Simulation summary

| formula | symmetry | theory | unit cell volume [Å³] | number of formula units Z | volume per atom [Å³] |
|---|---|---|---|---|---|
| AgHg2BS4 | I-42m | r2SCAN | 333.8 | 2 | 20.86 |